Zn₃SnS₄ (zinc tin sulfide) (P4/mmm) was studied in HSE06, where its lowest zone-center optical phonon frequency (negative if imaginary) equals -121.3 cm-1.
Within r2SCAN+D3(BJ), Nb4S3Se5 (P3m1) (+1.2% uniaxial strain along [1-100]) is found to have a lowest zone-center optical phonon frequency (negative if imaginary) of 11.75 cm-1.
the Ni-Au-Cu-Sn compound NiAu₂CuSn₂ (Immm) was studied in HSE06, where its lowest zone-center optical phonon frequency (negative if imaginary) equals 47.25 cm-1.
Within AM05, rutile stannic oxide (+1.6% uniaxial strain parallel to [110]) is found to have a lowest zone-center optical phonon frequency (negative if imaginary) of 117.6 cm-1.
Within HSE06, ordered Ba₁.₅Sr₀.₅Ag₂S₃ (Cm) is found to have a lowest zone-center optical phonon frequency (negative if imaginary) of 39.41 cm-1.
C5H3ClN2O2 (P1) (at 6 GPa) was studied in HSE06+D3(BJ), where its lowest zone-center optical phonon frequency (negative if imaginary) equals 85.75 cm-1.
KRuO₃ (potassium ruthenium oxide) (P2₁/m) was studied in MACE-MPA-0 (machine-learned potential), where its lowest zone-center optical phonon frequency (negative if imaginary) equals 62.05 cm-1.
Ag2 Ba2 Cl2 Se1 Te1 (P4mm) was studied in PET-MAD-S 1.6+D3(BJ) (machine-learned potential), where its lowest zone-center optical phonon frequency (negative if imaginary) equals 33.40 cm-1.
the Ta-Ru-Ni compound Ta₂RuNi (P4/mmm) was studied in BEEF-vdW, where its lowest zone-center optical phonon frequency (negative if imaginary) equals 94.42 cm-1.
Within PET-OMat-S (machine-learned potential), YIn₂GaO₆ (yttrium indium gallium oxide) (P6̄m2) is found to have a lowest zone-center optical phonon frequency (negative if imaginary) of 68.59 cm-1.
Within r2SCAN, InBSb2 (P-4m2) is found to have a lowest zone-center optical phonon frequency (negative if imaginary) of 27.10 cm-1.
Within PBEsol, Na₂SrBiF (sodium strontium bismuth fluoride) (P4/mmm) is found to have a lowest zone-center optical phonon frequency (negative if imaginary) of 69.79 cm-1.
Within PBEsol, TiLiB (titanium lithium boride) (Cmcm) is found to have a lowest zone-center optical phonon frequency (negative if imaginary) of 221.3 cm-1.
Au1 H4 N1 S4 W1 (I4̄) was studied in HSE06+D3(BJ), where its lowest zone-center optical phonon frequency (negative if imaginary) equals -178.5 cm-1.
zinc orthovanadate (P1̄) was studied in Hartree-Fock, where its lowest zone-center optical phonon frequency (negative if imaginary) equals 79.73 cm-1.
C1 Mo1 N3 Ti3 (R3m) was studied in PBEsol, where its lowest zone-center optical phonon frequency (negative if imaginary) equals 127.2 cm-1.
Within HSE06, the Hg-Rh-Ni-In compound HgRhNiIn (F4̄3m) (lattice fixed to that of MgRhNiIn) is found to have a lowest zone-center optical phonon frequency (negative if imaginary) of 154.9 cm-1.
Hg3 Mg3 S5 Te1 (P3m1) (lattice fixed to that of Cd₃Mg₃S₅Te) was studied in MACE-MPA-0 (machine-learned potential), where its lowest zone-center optical phonon frequency (negative if imaginary) equals 13.85 cm-1.
InAl2GaAsBi3 (Pm) was studied in PET-MAD-S 1.6 (machine-learned potential), where its lowest zone-center optical phonon frequency (negative if imaginary) equals 27.84 cm-1.
Within r2SCAN+rVV10, Hf2 S2 Se4 Zr1 (C2/m) is found to have a lowest zone-center optical phonon frequency (negative if imaginary) of 55.57 cm-1.
Ca₄Nb₂S₉ (calcium niobium sulfide) (P6₃/m) was studied in PBEsol, where its lowest zone-center optical phonon frequency (negative if imaginary) equals -91.62 cm-1, its mean high-frequency relative permittivity equals 7.062 and its directionally averaged long-wavelength refractive index equals 2.657.
ordered Ga₀.₂₅Sc₀.₂₅In₀.₅N (Cm) (+2% (100) biaxial strain) was studied in r2SCAN, where its lowest zone-center optical phonon frequency (negative if imaginary) equals 25.73 cm-1.
Mo3 S3 Se2 Te1 (P3m1) was studied in GFN1-xTB (tight binding) (remark: doubtful: it relaxed to a cell whose proportions differ from the given one's by over 8%), where its lowest zone-center optical phonon frequency (negative if imaginary) equals 24.36 cm-1.
Within r2SCAN, HfCu2 (P6/mmm) (+1.5% biaxial strain in the (0001) plane) (remark: doubtful) is found to have a lowest zone-center optical phonon frequency (negative if imaginary) of 117.3 cm-1.
Within MACE-MPA-0 (machine-learned potential), the Cu-Pt-Al compound CuPt₃Al₈ (Pm3̄m) is found to have a lowest zone-center optical phonon frequency (negative if imaginary) of 97.83 cm-1.
Within PBEsol, Ge1 N1 Na1 O1 (Pmmn) is found to have a lowest zone-center optical phonon frequency (negative if imaginary) of -233.4 cm-1.
BaCdO₂ (barium cadmium oxide) (P3₁21) was studied in r2SCAN, where its lowest zone-center optical phonon frequency (negative if imaginary) equals 24.99 cm-1.
Ge1 Li2 Pb1 Te4 (I4̄2m) was studied in PET-OMat-S (machine-learned potential), where its lowest zone-center optical phonon frequency (negative if imaginary) equals -40.63 cm-1.
the Fe-Pt-In compound Fe₃Pt₄In (Pmmm) was studied in LDA, where its lowest zone-center optical phonon frequency (negative if imaginary) equals 66.48 cm-1.
Within PBEsol, MgAs₂ (magnesium arsenide) (I4₁22) is found to have a lowest zone-center optical phonon frequency (negative if imaginary) of 72.96 cm-1.
Within PBEsol, ScMnC₂ (scandium manganese carbide) (P4/nmm) is found to have a lowest zone-center optical phonon frequency (negative if imaginary) of 106.3 cm-1.
Within r2SCAN, chalcopyrite copper aluminum sulfide is found to have a lowest zone-center optical phonon frequency (negative if imaginary) of 83.15 cm-1, a direction-averaged lattice contribution to the thermal conductivity at 300 K of 6.703 W/m·K, a 300 K lattice thermal conductivity (LTC) transverse to the c axis of 6.851 W/m·K, a κ_L along the c axis at 300 K of 6.406 W/m·K and an isotropic average of the lattice thermal conductivity tensor at 300 K in the absence of isotopic disorder of 6.727 W/m·K.